First-principles data

Calculations on Pt4CuSn (space group No. 12) with r²SCAN yield a B0 of 211 GPa.
Calculations on Li2SnS3 (space group No. 15) with r²SCAN yield a B0 of 46 GPa.
With r²SCAN, we obtain for Ca2Ir (space group No. 140) a B0 of 56 GPa.
With r2SCAN+U, we obtain for Cr2Ti2O7 (space group No. 12) a B0 of 159 GPa.
With r2SCAN+rVV10, we obtain for Zn3BeTe4 (space group No. 121) a B0 of 54 GPa.
With rVV10, we obtain for CrFeSe2 (space group P-4m2) (remark: not the ground state) a B0 of 43 GPa.
With r²SCAN, we obtain for Sr2PdAl3 (space group R-3m) a B0 of 61 GPa.
With PBEsol, we obtain for ZnGa2PbN4 (space group No. 25) a B0 of 150 GPa.
With r2SCAN+rVV10, we obtain for MgBe4Se5 (space group Cmc21) a B0 of 73 GPa.
Calculations on ZrO2 (space group P42/nmc) (at 5 GPa) with r²SCAN yield a B0 of 214 GPa. In experiments on ZrO2 (phase not stated) at ambient pressure, the bulk modulus is 212 GPa.
With r²SCAN, we obtain for Cu3Se2 (space group No. 113) a B0 of 83 GPa.
Calculations on ordered TaW0.5Mo0.5 (space group No. 99) with PBEsol yield a B0 of 253 GPa.
Calculations on Y3Fe2Co6Ni (space group No. 166) with r²SCAN yield a B0 of 122 GPa.
With PBEsol, we obtain for Al2Te2S (space group No. 1) a B0 of 31 GPa.
With SevenNet-0 (machine-learned potential), we obtain for HfZrMoPt (space group No. 99) a B0 of 176 GPa.
Calculations on InAl2PN2 (space group P3m1) with PBEsol yield a B0 of 123 GPa.
Calculations on MgHfTiAg (space group No. 99) with PET-MAD-S 1.6 (machine-learned potential) yield a B0 of 77 GPa.
Calculations on K2(H6TeO6)(SeO4) (space group C2/c) with r²SCAN yield a B0 of 26 GPa.
With SevenNet-l3i5 (machine-learned potential), we obtain for MgAu2AgAl2 (space group P-3m1) a B0 of 97 GPa.
Calculations on ordered HfTa1.5Nb0.5C2 (space group No. 5) with PET-OMAD-S (machine-learned potential) yield a B0 of 214 GPa.
With r²SCAN, we obtain for Mg4NbPd5 (space group No. 123) a B0 of 120 GPa.
With PBEsol, we obtain for TaVWSi6 (space group No. 42) a B0 of 202 GPa.
With r2SCAN+U, we obtain for spinel Ni3O4 a B0 of 197 GPa.
With r²SCAN, we obtain for ordered Co3Ge0.5Si0.5 (space group No. 123) a B0 of 202 GPa.